Computed values

crystal  symmetry  method  result
triclinic ordered Ba5N2Se0.5S1.5  P1, no. 1  DFT-PBEsol  volume of the unit cell 533.0 Å³; number of atoms in the cell 18
rhombohedral ordered Ga0.75Al0.25N  R3m, no. 160  DFT-PBEsol  volume of the unit cell (hexagonal axes) 267.6 Å³; number of atoms in the cell 24
18R-ZnS  R3m, no. 160  PET-OMat-S (machine-learned potential)  volume of the unit cell (hexagonal axes, 36 atoms) 727.6 Å³
tetragonal Ru-Rh-Pt compound Ru2RhPt  P4mm, no. 99  DFT-r2SCAN  volume of the unit cell 55.96 Å³; number of atoms in the cell 4
rhombohedral Sc-Cu-Al compound Sc2CuAl3  R-3m, no. 166  DFT-r2SCAN  volume of the unit cell (hexagonal axes) 306.7 Å³; number of atoms in the cell 18; volume per atom 17.04 Å³
infinite-layer CuCaO2  -  r2SCAN+rVV10  volume of the unit cell (4 atoms) 45.97 Å³
hexagonal AgRbBrF  P-6m2, no. 187  r2SCAN+rVV10  volume of the unit cell (Z = 1) 93.92 Å³
body-centered tetragonal In  -  optB88-vdW  volume of the unit cell 56.70 Å³; number of atoms in the cell 2; volume per atom 28.35 Å³